{"formula": "trigonal Bi2SrO6", "sg": "P-31m, trigonal", "case": "O self-interstitial", "xc": "r2SCAN with HSE06 band edges", "ZPL of the conduction-band-to-defect transition (initial charge state +2) [eV]": 1.79, "classical barrier for nonradiative electron capture in the +2 charge state [eV]": 0.00}
{"formula": "bixbyite In2O3", "sg": "Ia-3, cubic", "case": "In-site Be, 24d: 0.28, 0, 0.25", "xc": "r2SCAN with HSE06 band edges", "ZPL of the conduction-band-to-defect transition (initial charge state 0) [eV]": 1.23, "average phonon energy ⟨ħω⟩ for electron trapping at a defect of charge 0 [meV]": 49, "classical barrier for nonradiative electron capture in the 0 charge state [eV]": 0.03}
{"formula": "wolframite-type TaScO4", "sg": "P2/c, monoclinic", "case": "O vacancy, 4g (0.28, 0.39, 0.06)", "xc": "r2SCAN with HSE06 band edges", "remark": "further charges may be stable", "E_ZPL (hole capture, initial charge +1) [eV]": 3.66, "reorganisation energy λ for hole capture by a centre of charge +1 [eV]": 1.26, "average phonon energy for hole capture in charge state +1 [meV]": 54, "Huang–Rhys factor (lower bound) for hole capture in the +1 charge state": 23.4, "classical barrier height E_b for nonradiative h⁺ capture at q = +1 [eV]": 1.13, "peak emission energy E_em for hole capture at charge +1 (if radiative) [eV]": 2.39}
{"formula": "monoclinic Hf3O3N2", "sg": "Cm, monoclinic", "case": "N-site S, site at 0.62 0 0.69, multiplicity 2, Wyckoff letter a", "xc": "r2SCAN with HSE06 band edges", "E_ZPL (hole capture, initial charge -2) [eV]": 3.62}
{"formula": "KNaSmTaO5", "sg": "P4/nmm", "case": "Ti on Ta's site", "xc": "r2SCAN with HSE06 band edges", "ZPL of the conduction-band-to-defect transition (initial charge state 0) [eV]": 3.59, "reorganisation energy λ for electron capture by a centre of charge 0 [eV]": 1.70, "average phonon energy ⟨ħω⟩ for electron trapping at a defect of charge 0 [meV]": 52, "lower-bound estimate of the Huang–Rhys parameter S for electron trapping in charge state 0": 32.8, "classical barrier for nonradiative electron capture in the 0 charge state [eV]": 0.53, "PL peak position for radiative electron capture by the 0 charge state [eV]": 1.89}
{"formula": "ZnIn2Se2S2", "sg": "P1", "case": "N on S's site, site 1a at 0.35 0.37 0.25", "xc": "r2SCAN+rVV10 with HSE06 band edges", "ZPL of the conduction-band-to-defect transition (initial charge state 0) [eV]": 1.14, "reorganisation energy λ for electron capture by a centre of charge 0 [eV]": 0.47, "average phonon energy ⟨ħω⟩ for electron trapping at a defect of charge 0 [meV]": 25, "lower-bound estimate of the Huang–Rhys parameter S for electron trapping in charge state 0": 18.4, "classical barrier for nonradiative electron capture in the 0 charge state [eV]": 0.24, "PL peak position for radiative electron capture by the 0 charge state [eV]": 0.67}
{"formula": "orthorhombic Si2ON2", "sg": "Cmc2_1, orthorhombic", "case": "N-site S", "xc": "r2SCAN with HSE06 band edges", "E_ZPL (hole capture, initial charge -1) [eV]": 4.18, "emission FWHM at 300 K for hole capture in charge state -1 [eV]": 0.86}
{"formula": "Cd2ZnSe3", "sg": "Imm2", "case": "Se on Zn's site", "xc": "r2SCAN+rVV10 with HSE06 band edges", "remark": "further charges may be stable", "ZPL of the conduction-band-to-defect transition (initial charge state +1) [eV]": 1.21, "reorganisation energy λ for electron capture by a centre of charge +1 [eV]": 0.57, "average phonon energy ⟨ħω⟩ for electron trapping at a defect of charge +1 [meV]": 19, "lower-bound estimate of the Huang–Rhys parameter S for electron trapping in charge state +1": 30.0, "classical barrier for nonradiative electron capture in the +1 charge state [eV]": 0.18, "PL peak position for radiative electron capture by the +1 charge state [eV]": 0.64}
{"formula": "orthorhombic ordered Sr2.5Ca0.5AlO4F", "sg": "Fmm2, orthorhombic", "case": "F vacancy", "xc": "r2SCAN with HSE06 band edges", "E_ZPL (hole capture, initial charge 0) [eV]": 3.49, "reorganisation energy λ for hole capture by a centre of charge 0 [eV]": 1.14, "average phonon energy for hole capture in charge state 0 [meV]": 44, "Huang–Rhys factor (lower bound) for hole capture in the 0 charge state": 25.7, "classical barrier height E_b for nonradiative h⁺ capture at q = 0 [eV]": 1.22, "peak emission energy E_em for hole capture at charge 0 (if radiative) [eV]": 2.35}
{"formula": "orthorhombic Al2MgS4", "sg": "Pnma, orthorhombic", "case": "Mg-site Fe", "xc": "r2SCAN with HSE06 band edges", "remark": "further charges may be stable", "ZPL of the conduction-band-to-defect transition (initial charge state +1) [eV]": 2.73, "reorganisation energy λ for electron capture by a centre of charge +1 [eV]": 0.36, "average phonon energy ⟨ħω⟩ for electron trapping at a defect of charge +1 [meV]": 45, "lower-bound estimate of the Huang–Rhys parameter S for electron trapping in charge state +1": 8.0, "classical barrier for nonradiative electron capture in the +1 charge state [eV]": 3.94, "PL peak position for radiative electron capture by the +1 charge state [eV]": 2.37}
{"formula": "titanite-type CaGe2O5", "sg": "C2/c", "case": "Ge on Ca's site", "xc": "r2SCAN with HSE06 band edges", "remark": "further charges may be stable", "ZPL of the conduction-band-to-defect transition (initial charge state +2) [eV]": 2.70, "reorganisation energy λ for electron capture by a centre of charge +2 [eV]": 1.76, "average phonon energy ⟨ħω⟩ for electron trapping at a defect of charge +2 [meV]": 38, "lower-bound estimate of the Huang–Rhys parameter S for electron trapping in charge state +2": 46.6, "classical barrier for nonradiative electron capture in the +2 charge state [eV]": 0.12, "PL peak position for radiative electron capture by the +2 charge state [eV]": 0.94}
{"formula": "triclinic Ta2Li8O9", "sg": "P-1, triclinic", "case": "O-site F, 2i site at (0.02, 0.35, 0.86)", "xc": "r2SCAN with HSE06 band edges", "remark": "further charges may be stable", "E_ZPL (hole capture, initial charge 0) [eV]": 4.57, "reorganisation energy λ for hole capture by a centre of charge 0 [eV]": 1.20, "average phonon energy for hole capture in charge state 0 [meV]": 85, "Huang–Rhys factor (lower bound) for hole capture in the 0 charge state": 14.1, "classical barrier height E_b for nonradiative h⁺ capture at q = 0 [eV]": 2.38, "peak emission energy E_em for hole capture at charge 0 (if radiative) [eV]": 3.38}
{"formula": "tetragonal Y2Ba3O6", "sg": "I4/mmm, tetragonal", "case": "Y-site Zr", "xc": "r2SCAN with HSE06 band edges", "E_ZPL (hole capture, initial charge 0) [eV]": 3.48, "reorganisation energy λ for hole capture by a centre of charge 0 [eV]": 0.80, "average phonon energy for hole capture in charge state 0 [meV]": 54, "classical barrier height E_b for nonradiative h⁺ capture at q = 0 [eV]": 2.25, "peak emission energy E_em for hole capture at charge 0 (if radiative) [eV]": 2.68, "emission FWHM at 300 K for hole capture in charge state 0 [eV]": 0.55}
{"formula": "orthorhombic AgPS", "sg": "Pnma, orthorhombic", "case": "S-site Br", "xc": "r2SCAN with HSE06 band edges", "ZPL of the conduction-band-to-defect transition (initial charge state +1) [eV]": 0.48, "classical barrier for nonradiative electron capture in the +1 charge state [eV]": 0.00}
{"formula": "BaAg2O2", "sg": "I41/amd", "case": "Eu on Ag's site", "xc": "r2SCAN with HSE06 band edges", "remark": "further charges may be stable", "ZPL of the conduction-band-to-defect transition (initial charge state +2) [eV]": 1.68, "reorganisation energy λ for electron capture by a centre of charge +2 [eV]": 0.55, "average phonon energy ⟨ħω⟩ for electron trapping at a defect of charge +2 [meV]": 50, "classical barrier for nonradiative electron capture in the +2 charge state [eV]": 0.59, "PL peak position for radiative electron capture by the +2 charge state [eV]": 1.13, "full width at half maximum of the emission band at 300 K for electron capture at charge +2 [eV]": 0.45}
{"formula": "chalcopyrite ZnSiSb2", "case": "Si-on-Zn antisite defect", "xc": "r2SCAN+rVV10 with HSE06 band edges", "remark": "further charges may be stable", "ZPL of the conduction-band-to-defect transition (initial charge state +1) [eV]": 0.64, "reorganisation energy λ for electron capture by a centre of charge +1 [eV]": 0.26, "PL peak position for radiative electron capture by the +1 charge state [eV]": 0.38, "full width at half maximum of the emission band at 300 K for electron capture at charge +1 [eV]": 0.28}
{"formula": "orthorhombic MgBa2As2", "sg": "Cmc2_1, orthorhombic", "case": "Mg self-interstitial", "xc": "r2SCAN+rVV10 with HSE06 band edges", "remark": "further charges may be stable", "E_ZPL (hole capture, initial charge 0) [eV]": 1.08, "reorganisation energy λ for hole capture by a centre of charge 0 [eV]": 0.26, "average phonon energy for hole capture in charge state 0 [meV]": 22, "classical barrier height E_b for nonradiative h⁺ capture at q = 0 [eV]": 0.64, "peak emission energy E_em for hole capture at charge 0 (if radiative) [eV]": 0.82, "emission FWHM at 300 K for hole capture in charge state 0 [eV]": 0.28}
{"formula": "monoclinic TiAl4O8", "sg": "C2/m, monoclinic", "case": "Al vacancy, 4i site at (0.46, 0, 0.29)", "xc": "r2SCAN with HSE06 band edges", "ZPL of the conduction-band-to-defect transition (initial charge state -2) [eV]": 2.11, "reorganisation energy λ for electron capture by a centre of charge -2 [eV]": 1.35, "average phonon energy ⟨ħω⟩ for electron trapping at a defect of charge -2 [meV]": 77, "lower-bound estimate of the Huang–Rhys parameter S for electron trapping in charge state -2": 17.5, "classical barrier for nonradiative electron capture in the -2 charge state [eV]": 0.11}
{"formula": "tetragonal MgAg2GeS4", "sg": "I-4, tetragonal", "case": "Ge-on-Mg antisite defect", "xc": "r2SCAN with HSE06 band edges", "remark": "further charges may be stable", "ZPL of the conduction-band-to-defect transition (initial charge state +1) [eV]": 1.33, "reorganisation energy λ for electron capture by a centre of charge +1 [eV]": 0.56, "average phonon energy ⟨ħω⟩ for electron trapping at a defect of charge +1 [meV]": 29, "classical barrier for nonradiative electron capture in the +1 charge state [eV]": 0.26, "PL peak position for radiative electron capture by the +1 charge state [eV]": 0.76, "full width at half maximum of the emission band at 300 K for electron capture at charge +1 [eV]": 0.42}
{"formula": "α-SrSiO3", "case": "Sr vacancy, on the 4c site with fractional coordinates (0.25, 0.25, 0)", "xc": "r2SCAN with HSE06 band edges", "remark": "further charges may be stable", "ZPL of the conduction-band-to-defect transition (initial charge state -1) [eV]": 3.99, "reorganisation energy λ for electron capture by a centre of charge -1 [eV]": 1.37, "average phonon energy ⟨ħω⟩ for electron trapping at a defect of charge -1 [meV]": 79, "lower-bound estimate of the Huang–Rhys parameter S for electron trapping in charge state -1": 17.2, "classical barrier for nonradiative electron capture in the -1 charge state [eV]": 1.26, "PL peak position for radiative electron capture by the -1 charge state [eV]": 2.63}
{"formula": "rhombohedral ordered LiTa0.125Nb0.875O3", "sg": "R3, rhombohedral", "case": "O vacancy, on the 9b lattice site at 0.02, 0.67, 0.22", "xc": "DD-RSH-CAM", "remark": "further charges may be stable", "E_ZPL (hole capture, initial charge +1) [eV]": 4.63, "reorganisation energy λ for hole capture by a centre of charge +1 [eV]": 1.27, "average phonon energy for hole capture in charge state +1 [meV]": 79, "Huang–Rhys factor (lower bound) for hole capture in the +1 charge state": 16.0, "classical barrier height E_b for nonradiative h⁺ capture at q = +1 [eV]": 2.23, "peak emission energy E_em for hole capture at charge +1 (if radiative) [eV]": 3.36}
{"formula": "tetragonal GeS2", "sg": "P4_2/nmc, tetragonal", "case": "Ge-site Sb", "xc": "r2SCAN+rVV10 with HSE06 band edges", "ZPL of the conduction-band-to-defect transition (initial charge state +1) [eV]": 1.14, "reorganisation energy λ for electron capture by a centre of charge +1 [eV]": 0.59, "average phonon energy ⟨ħω⟩ for electron trapping at a defect of charge +1 [meV]": 39, "classical barrier for nonradiative electron capture in the +1 charge state [eV]": 0.13, "PL peak position for radiative electron capture by the +1 charge state [eV]": 0.55, "full width at half maximum of the emission band at 300 K for electron capture at charge +1 [eV]": 0.45}
{"formula": "α-Si3N4", "sg": "P31c, trigonal", "case": "As interstitial defect", "xc": "HSE06", "remark": "further charges may be stable", "E_ZPL (hole capture, initial charge -1) [eV]": 3.41, "reorganisation energy λ for hole capture by a centre of charge -1 [eV]": 1.17, "peak emission energy E_em for hole capture at charge -1 (if radiative) [eV]": 2.24, "emission FWHM at 300 K for hole capture in charge state -1 [eV]": 0.71}
{"formula": "tetragonal Ba2GeSb4S10", "sg": "P4_2/mbc, tetragonal", "case": "Sb-site Eu, Wyckoff position 8h (0.04, 0.84, 0)", "xc": "r2SCAN+rVV10 with HSE06 band edges", "ZPL of the conduction-band-to-defect transition (initial charge state 0) [eV]": 1.15, "reorganisation energy λ for electron capture by a centre of charge 0 [eV]": 0.39, "average phonon energy ⟨ħω⟩ for electron trapping at a defect of charge 0 [meV]": 14, "lower-bound estimate of the Huang–Rhys parameter S for electron trapping in charge state 0": 27.8, "classical barrier for nonradiative electron capture in the 0 charge state [eV]": 0.36, "PL peak position for radiative electron capture by the 0 charge state [eV]": 0.75}